Simulation summary

Calculations on monoclinic Al10Co4Ir3NiPt2 in Cm with MACE-MPA-0 (machine-learned potential) yield a bulk modulus of 200 GPa.
With r2SCAN, we obtain for tetragonal Fe2RhPt intermetallic in P4/mmm a resistivity times mean free path along worst axis of 19.7 ×10⁻¹⁶ Ω m².
Calculations on monoclinic GdRhGa intermetallic in C2/m with PBEsol yield a density of 9.284 g/cm³, a mean distance to the nearest neighbour of 2.560 Å, a lattice constant a of 10.62 Å, a lattice constant b of 4.425 Å, a lattice constant c of 5.126 Å and a β of the conventional cell of 101.6 °.
With AM05, we obtain for a neutral magnesium vacancy in trigonal BaMgZn2Al2 intermetallic in P-3m1 (24 atoms/cell) a density of states within about 0.4 eV of the Fermi level of 0.482 states/eV per atom.
Calculations on orthorhombic BaAgCmTe3 in Cmcm with r²SCAN+rVV10 shifted to the HSE06 gap yield a refractive index at 589 nm (along a) of 3.33, a refractive index at 589 nm (along b) of 3.28 and a refractive index at 589 nm (along c) of 3.36.
With r2SCAN, we obtain for the (100) surface plane of orthorhombic nickel gallium silicide (Ni3Ga2Si4) in Immm (spin-restricted) a surface energy of 1.43 J/m2.
Calculations on cubic TaRu2Ti intermetallic in Fm-3m with revTPSS yield a calculated band gap of 0.00 eV.
Calculations on monoclinic Ba8Sn2Bi intermetallic in C2/m with r2SCAN yield an electrons per atom (filled shells, Ba 5p) of 6.0, a band centre from the Fermi level (filled shells, Ba 5p) of -14.58 eV, an electrons per atom (filled shells, Sn 5s) of 1.8, a band centre from the Fermi level (filled shells, Sn 5s) of -6.57 eV, an electrons per atom (filled shells, Sn 5p) of 4.4 and a band centre from the Fermi level (filled shells, Sn 5p) of -1.21 eV.